DFT results

Formula & Space group & Case & Functional & Remark & Result \\
\hline
Na2PbO3 & C2/m & temperature: 300 & Boltzmann equation in PET-MAD, on a structure that the potential relaxed and DFT didn't & - & share of the lattice thermal conductivity that is tunnelling between modes at 300 K by the Boltzmann equation in a learned potential 8 %; share of the heat-carrying phonons' scattering that is by four-phonon collisions at 300 K by the Boltzmann equation in a learned potential 7 %; free path beyond which half of the heat is carried at 300 K by the Boltzmann equation in a learned potential 25.6 nm \\
HfMgF6 & R-3 & - & r2SCAN+rVV10 & without LO-TO splitting & highest zone-center phonon 645 cm-1 \\